Computed values

1. CuZnGaSe3 (Cm), self-trapped electron polaron: DFT (r2SCAN) (remark: no self-trapped carrier was found) stabilisation energy of the self-trapped state 0.00 eV